Calculated properties

| Compound | Symmetry | Case | Functional | Dissolution energy of niobium [eV] | Enthalpy of solution of Nb at saturation [eV] | Change in supercell volume due to one Nb atom [Å3] |
|---|---|---|---|---|---|---|
| Hf6N | P-31m, No. 162 | dilute Nb dopant | r²SCAN | 0.50 | 0.50 | -4.1 |